{"formula": "orthorhombic Cu3In3Sr", "sg": "Pmmn", "xc": "r2SCAN meta-GGA", "permittivity at 633 nm (ε1)": -12, "permittivity at 633 nm (ε2)": 13}